Simulation summary

According to DFT-PBEsol, tetragonal LiPd5PtCd in P4/mmm, No. 123 has a unit cell volume of 117.7 Å³ and a number of atoms in the cell of 8.

According to r2SCAN+U, orthorhombic Sr6Mn3O10 in Immm, No. 71 has a unit cell volume of 549.5 Å³ and a number of formula units Z of 2.

According to DFT-r2SCAN, columbium (Nb) has a cell volume (2 atoms) of 36.09 Å³.

According to DFT-PBEsol, CaB2SnO6 in R-3 has a cell volume V (hexagonal axes, 30 atoms) of 330.8 Å³ and a volume per atom of 11.03 Å³.

According to r2SCAN+rVV10, monoclinic C10H11CoNO8 in P2_1, No. 4 has a cell volume V of 535.7 Å³, a number of atoms in the cell of 62 and a volume per atom of 8.640 Å³.

At the r2SCAN+rVV10 level, PbSb2Te4 in R-3m shows a volume of the unit cell (hexagonal axes) of 697.4 Å³ and a number of atoms in the cell of 21.

At the MACE-MPA-0 (machine-learned potential) level, monoclinic Mg3HgZn2O6 in Cm, No. 8 shows a cell volume V (24 atoms) of 314.9 Å³.

At the DFT-PBEsol level, Gd3AlO in P-4m2 shows a unit-cell volume of 105.6 Å³ and a number of formula units Z of 1.

At the DFT-r2SCAN level, rhombohedral In6AlN5Sb2 in R3m, No. 160 shows a cell volume V (hexagonal axes, 42 atoms) of 818.4 Å³.

At the DFT-PBEsol level, rhombohedral Sn2Pb3Si3 in R3m, No. 160 shows a volume of the conventional unit cell (hexagonal axes, 24 atoms) of 780.2 Å³.

According to r2SCAN+rVV10, BaPt2O4 in C2/m has a volume of the unit cell of 441.0 Å³ and a number of atoms in the cell of 28.

According to HSEsol, orthorhombic lanthanum orthotantalate (LaTaO4) in Cmc2_1, No. 36 has a volume of the conventional unit cell of 320.0 Å³ and a number of formula units Z of 4.

According to r2SCAN+rVV10, rhombohedral InGeSe in R-3m, No. 166 has a unit cell volume (hexagonal axes, Z = 6) of 490.9 Å³.

At the DFT-PBEsol level, FePt6Si in P4/mmm shows a cell volume V of 114.8 Å³ and a number of atoms in the cell of 8.

According to DFT-r2SCAN, tetragonal RhIrCu2 in P4/nmm, No. 129 has a unit-cell volume of 101.8 Å³, a number of atoms in the cell of 8 and a volume per atom of 12.73 Å³.

At the DFT-PBEsol level, hexagonal Ta3AsS6 in P6_3/mcm, No. 193 shows a cell volume of 367.0 Å³, a number of formula units Z of 2 and a volume per atom of 18.35 Å³.

At the SevenNet-0 (machine-learned potential) level, monoclinic IrPd2NiGe2 in P2_1/m, No. 11 shows a unit cell volume (12 atoms) of 178.3 Å³ and a volume per atom of 14.86 Å³.

At the PET-MAD-S 1.6+D3(BJ) (machine-learned potential) level, monoclinic Sn4GeSSe9 in Cm, No. 8 shows a unit-cell volume of 754.3 Å³ and a number of formula units Z of 2.

According to DFT-HSE06, monoclinic KTlO in C2/m, No. 12 has a unit cell volume of 287.4 Å³ and a number of atoms in the cell of 12.

According to DFT-r2SCAN, Ba4In5 in P63/mmc has a volume of the unit cell of 662.6 Å³ and a number of formula units Z of 2.

According to r2SCANh, weberite-type La3TaO7 has a unit cell volume of 657.8 Å³ and a number of atoms in the cell of 44.

According to PET-MAD-S 1.6+D3(BJ) (machine-learned potential), Al3GaPAs3 in Cm has a unit cell volume of 351.5 Å³ and a number of formula units Z of 2.

According to mBEEF, tetragonal La2Ru4GeSb3 in P-4m2, No. 115 has a cell volume of 204.6 Å³ and a number of formula units Z of 1.

At the PET-OMAD-S (machine-learned potential) level, tetragonal BaW7O9 in P4/mmm, No. 123 shows a volume of the unit cell of 202.5 Å³ and a number of formula units Z of 1.

At the PET-MAD-S 1.6 (machine-learned potential) level, orthorhombic Ge4Sn in Imm2, No. 44 shows a unit-cell volume of 507.0 Å³, a number of atoms in the cell of 20 and a volume per atom of 25.35 Å³.

At the WC level, rhombohedral BaSrNCl in R3m, No. 160 shows a unit cell volume (hexagonal axes) of 295.0 Å³ and a number of atoms in the cell of 12.

At the vdW-DF2 level, hexagonal BaPt3Ag2 in P6/mmm, No. 191 shows a unit cell volume (6 atoms) of 139.1 Å³.

At the DFT-r2SCAN level, monoclinic Rb4WS5 in P2_1/m, No. 11 shows a volume of the conventional unit cell (Z = 2) of 712.6 Å³ and a volume per atom of 35.63 Å³.

At the DFT-PBE level, Ga2PAs in Ima2 shows a unit-cell volume (32 atoms) of 717.8 Å³.

At the rev-vdW-DF2 level, MoReTe4 in P-6m2 shows a conventional cell volume of 152.9 Å³ and a number of formula units Z of 1.

According to DFT-r2SCAN, AlB2-type vanadium diboride in P6/mmm, No. 191 has a unit cell volume (Z = 1) of 23.31 Å³.

According to TM, monoclinic Na2TiCrTe4 in P2/m, No. 10 has a cell volume (8 atoms) of 205.2 Å³ and a volume per atom of 25.65 Å³.